compound; symmetry; case; functional; result
GaBr2; Pnna; -; r2SCAN+rVV10; "per-atom electron population of the occupied Ga(4s) states 1.5; gallium 4s band centre (filled states only, valence band top at zero) -3.77 eV; per-atom electron population of the occupied Ga(4p) states 1.2; per-atom electron population of the occupied Br(4p) states 5.3; bromine 4p band centre (filled states only, valence band top at zero) -1.91 eV"
Ba2Pd3ZnSn4; #115; -; r²SCAN; "size of the Zn NMR quadrupolar coupling CQ 2.99 MHz; Zn NQR frequency ν_NQR (highest line) 0.897 MHz"
C13H10Br2N2; #15; -; r2SCAN+rVV10; "energy above the convex hull 376 meV/atom; atomisation energy per atom 4.96 eV per atom; density 1.98 g/cm^3"
Sr2IrPtGa4; Amm2; +1.5% biaxial strain in the (001) plane; GGA-PBEsol; "N(E) within ~0.2 eV of EF 0.426 states/eV per atom; ΔE vs. the undeformed cell 4.261 meV/atom; average in-plane stress (tensile positive) 2.347 GPa"
Hf2VAl3; #166; -; r²SCAN; "average Hf Bader charge 0.95 e; average V Bader charge -0.12 e; average Al Bader charge -0.59 e"
Al5PtNi2; #139; -; HISS; "elastic stiffness coefficient c33 186.9 GPa; elastic stiffness coefficient c44 84.48 GPa; Poisson's ratio (Hill) 0.323; speed of sound (longitudinal, polycrystalline) 5.944 km s⁻¹; shear sound speed (polycrystalline) 3.038 km s⁻¹; Debye temperature (elastic) 429.6 K"
pyrochlore Hg2Ni2OF6; -; -; r²SCAN; magnetic moment 0.00 Bohr magnetons per atom
CrNiPd2; P4/mmm; -; r²SCAN; "local magnetic moment on Ni 0.64 Bohr magnetons; local magnetic moment on Pd 0.08 Bohr magnetons"
CaLa2RhO6; #14; -; r²SCAN; "√⟨u²⟩ per Cartesian component for Ca at 298 K 0.071 Å; √⟨u²⟩ per Cartesian component for La at 298 K 0.077 Å; √⟨u²⟩ per Cartesian component for Rh at 298 K 0.056 Å; √⟨u²⟩ per Cartesian component for O at 298 K 0.090 Å"
La2MnRh4Ge3; #115; -; r²SCAN; heat of formation -0.89 eV per atom
pentacopper silicide; #65; -; r²SCAN; "mean on-site force constant Φii of Cu 113 N/m; mean on-site force constant Φii of Si 107 N/m"
AgSn2Sb3 (010); #9; -; r2SCAN+rVV10; electron work function 4.57 eV
In2Ga2N3Sb; #160; -; GGA-PBEsol; bulk modulus 95 GPa
diselenium pentoxide (100); #14; terminated by 2 O, with 3 O beneath; r2SCAN+rVV10; average surface stress (fxx + fyy)/2 (positive in tension) 0.0 N/m
YBiMoO6; P-31c; -; r²SCAN; "mean Bader basin volume V_Bader of Y 12.6 Å^3; mean Bader basin volume V_Bader of Bi 18.2 Å^3; mean Bader basin volume V_Bader of Mo 8.5 Å^3; mean Bader basin volume V_Bader of O 14.4 Å^3"
pyroxene SrCoGe2O6; -; at T = 600 K; r2SCAN+U; "lattice thermal conductivity along the a axis 2.7 W/(m·K); lattice thermal conductivity along [010] 2.4 W/(m·K); c-axis phonon thermal conductivity kph 2.9 W/(m·K)"